| crystal | symmetry | case | method | remark | result |
|---|---|---|---|---|---|
| beta-silicon nitride | - | antisite Si on the N sublattice (SiN) | r2SCAN | - | charge-state transition level (2+/+) referenced to the VBM -0.24 eV; charge-state transition level (+/-) referenced to the VBM 2.57 eV |
| CaZrIr4Si4 (calcium zirconium iridium silicide) | P4/mmm | - | PBEsol | - | density of electronic states g(E) within roughly 0.4 eV on either side of the Fermi level 0.308 states/eV per atom |
| Ga2TeSe4 | I4/m | substitutional Cl on the Se site (ClSe) | r²SCAN+rVV10 with HSE06 band edges | further charges may be stable | charge-state transition level (+/-) referenced to the VBM 1.39 eV; charge-state transition level (+/-) under the CBM 0.81 eV |
| gallium niobate (GaNbO4) | C2/m | (001)-oriented surface, outermost layer 2 O, subsurface Ga, from the bulk band edges | HSE06 | - | valence band maximum below the vacuum level 8.2 eV |
| Sc3Bi | I4/mmm | - | r2SCAN | - | electric field gradient (EFG) V_zz at bismuth nuclei 21.1 ×10²¹ V/m²; η of the EFG at Bi 0.00; size of the Bi NMR quadrupolar coupling C_Q 215 MHz; frequency of the uppermost Bi NQR line 35.8 MHz |
| Ca2HfZrO6 | P21/c | Nb on Hf's site | r²SCAN with HSE06 band edges | further charges may be stable | number of unpaired electrons per defect of charge +1 0.00; number of unpaired electrons per defect of charge 0 1; number of unpaired electrons per defect of charge -1 2; number of unpaired electrons per defect of charge -2 3 |
| CaYRh2Zn intermetallic | Imm2 | - | r2SCAN | - | d_NN(Rh–Zn) 2.55 angstrom; d_NN(Ca–Rh) 2.90 angstrom; d_NN(Y–Rh) 2.95 angstrom |
| Sr2CaF6 (strontium calcium fluoride) | I4/mmm | (103)-oriented surface | r²SCAN+rVV10 | - | surface energy per unit area 0.5 J m-2 |
| ScSe2 (scandium selenide) | C2/m | - | r2SCAN | - | shear modulus 28 GPa; Young's modulus 70 GPa |
| calcium gallogermanate (Ca3Ga2Ge4O14) | C2 | - | r2SCAN | - | E_above_hull 31 meV per atom; cohesive energy 5.28 eV per atom; ρ 4.57 g/cc |
| Y2Ni3Si2 | C2/m | - | r2SCAN | - | bare Drude plasma energy 3.88 eV; unscreened plasma energy (minimum over polarisation directions) 2.84 eV; first (lowest) plasmon energy 16.25 eV; LSPR quality factor −ε′/ε″ (λ = 633 nm) 0.13; solar energy absorption of an opaque layer 45 %; T_lum (film thickness 10 nm) 32 % |
| VRh3Pt12 intermetallic | P4/mmm | - | r2SCAN | - | V 3d electron count per atom (filled states) 3.7; occupied V 3d band center relative to the Fermi level -2.31 eV; Rh 4d electron count per atom (filled states) 8.2; occupied Rh 4d band center relative to the Fermi level -2.56 eV; Pt 5d electron count per atom (filled states) 8.9; occupied Pt 5d band center relative to the Fermi level -3.72 eV |
| PbAs2O6 | P-31m | substitutional F on the O site (FO) | r²SCAN with HSE06 band edges | - | charge-state transition level (+/-) referenced to the VBM 2.77 eV; charge-state transition level (+/-) under the CBM 1.09 eV |
| AgPSe4 | P-1 | - | r²SCAN+rVV10 | - | E_above_hull 83 meV per atom; cohesive energy 2.93 eV per atom; ρ 4.44 g/cc |
| Y2Cu4SnGe3 (yttrium copper tin germanide) | P-4m2 | - | r2SCAN | - | reflectivity for light of wavelength 450 nm 56 %; reflectivity for light of wavelength 550 nm 53 %; reflectivity for light of wavelength 633 nm 54 %; reflectivity for light of wavelength 650 nm 54 % |
| La4GeTe3 | Cmmm | - | r²SCAN+rVV10 | - | N(E_F) with SOC 0.42 per eV per atom |
| Fe2CoGa intermetallic | F-43m | - | PBE0 | - | spin moment per Fe atom 3.24 μ_B; spin moment per Co atom 1.90 μ_B |
| Pd2AuZn intermetallic | I4/mmm | - | r2SCAN | - | elastic tensor component C11 184 GPa; elastic tensor component C12 141 GPa; elastic tensor component C13 157 GPa; elastic tensor component C33 186 GPa; elastic tensor component C44 67.7 GPa; elastic tensor component C66 42.9 GPa |
| BaCdSbF | P4/nmm | - | HSE06 + SOC | - | undoped Seebeck coefficient α at 600 K (scattering rate ∝ DOS) -470 μV K⁻¹; undoped Seebeck coefficient α at 900 K (scattering rate ∝ DOS) -347 μV K⁻¹ |
| Na5Nd4Si4O16F | I-4 | vacant F site (VF), in the growth that favours it most | r²SCAN with HSE06 band edges | further charges may be stable | defect formation energy ΔH_D,q (q = +1, E_F = E_V) -4.20 eV; defect formation energy ΔH_D,q (q = 0, E_F = E_V) 0.74 eV; defect formation energy ΔH_D,q (q = -1, E_F = E_V) 6.48 eV |
| Ag3Cl4F | Cc | - | HSE06 | - | maximum magnitude of the atomic-sphere moment μ(Ag) 0.40 μ_B; maximum magnitude of the atomic-sphere moment μ(Cl) 0.15 μ_B |
| W4Nb3Mo intermetallic | Cm | -0.75% biaxial strain in the (001) plane | PBEsol | - | minimum optical phonon frequency ω_min at the Γ point (imaginary modes negative) 145.2 cm-1 |
| SrZrAs2 | R3m | - | r²SCAN+rVV10 | - | bare Drude plasma energy 1.81 eV; unscreened plasma energy (minimum over polarisation directions) 1.26 eV; first (lowest) plasmon energy 0.46 eV; spectral width of the transmission window above the plasmon 0.19 eV; solar energy absorption of an opaque layer 59 %; T_lum (film thickness 10 nm) 53 % |
| RbSrErBr6 (rubidium strontium erbium bromide) | P-31c | - | r²SCAN+rVV10 | - | m_h (∥ ab) 17 m0; hole effective mass along c 2.1 m0 |